Computed values

crystal & symmetry & functional & unit cell volume [Å³] & number of formula units Z \\
\hline
NaBa2Sb & Fm-3m & r²SCAN+rVV10 & 612.3 & 4 \\